First-principles data

compound; case; functional; result
CuAu-I ordered InGaAs₂; V_As-Sn_In, modeled as an ordered alloy; HSE06; "net spin moment (charge +2) 0 μB; net spin moment (charge 0) 0 μB"
bixbyite indium sesquioxide; V_In-Hf_In; HSE06; net spin moment (charge -2) 0 μB